First-principles data

According to DFT-r2SCAN, a dilute Te solute in Ti₇VN₈ (Fm-3m, no. 225) (remark: it replaces Ti; with a chemical potential of -2.86 eV for the replaced atom) has a heat of solution from its element of 7.12 eV. According to DFT-r2SCAN, dilute substitutional oxygen on the nitrogen site (O_N) in cubic vanadium nitride (remark: with a chemical potential of -1.58 eV for the replaced atom) has a heat of solution from its element of -3.62 eV. According to DFT-r2SCAN, a dilute Mg solute in Ta (Im-3m) (remark: it replaces Ta) has a heat of solution from its element of 1.14 eV, a heat of solution at saturation of 1.14 eV, a change of volume of 1.6 Å³ per solute atom and a strongest binding with a neighbouring vacancy of 0.25 eV. At the DFT-r2SCAN level, a dilute Mg solute in θ-copper dialuminide (remark: it replaces Al; with a chemical potential of 0.0 eV for the replaced atom) shows a heat of solution from its element of 0.16 eV. According to DFT-r2SCAN, a dilute Ba solute in ThCr2Si2-type SmIr₂Si₂ (remark: it replaces Sm; with a chemical potential of -2.93 eV for the replaced atom) has a heat of solution from its element of -0.54 eV. At the DFT-r2SCAN level, a dilute P solute in 4H-silver (remark: it replaces Ag) shows a heat of solution from its element of 0.68 eV, a heat of solution at saturation of 0.75 eV and a change of volume of -1.6 Å³ per solute atom. At the DFT-r2SCAN level, a dilute Sn solute in Hf₂Ga₃ (Fdd2, no. 43) (remark: it replaces Ga; with a chemical potential of -0.39 eV for the replaced atom) shows a heat of solution from its element of 0.38 eV. At the r2SCAN+rVV10 level, a dilute Sb solute in orthorhombic palladium diselenide (remark: it replaces Se; with a chemical potential of -0.19 eV for the replaced atom) shows a heat of solution from its element of -0.07 eV. At the DFT-r2SCAN level, dilute substitutional boron on the selenium site (B_Se) in zirconium silicon selenide (P4/nmm, no. 129) (remark: with a chemical potential of -1.65 eV for the replaced atom) shows a heat of solution from its element of 2.03 eV. At the DFT-r2SCAN level, a dilute Cu solute in Hf₅C₄N (Immm, no. 71) (remark: it replaces C; with a chemical potential of -1.92 eV for the replaced atom) shows a heat of solution from its element of 2.07 eV. At the DFT-r2SCAN level, a dilute Cr solute in Mo₁₅S₁₉ (P6₃/m, no. 176) (remark: it replaces Mo; with a chemical potential of 0.0 eV for the replaced atom) shows a heat of solution from its element of -0.10 eV. According to DFT-r2SCAN, a dilute Ga solute in Zr₆Co₁₆Si₇ (Fm-3m, no. 225) (remark: it replaces Si; with a chemical potential of -1.77 eV for the replaced atom) has a heat of solution from its element of -0.66 eV.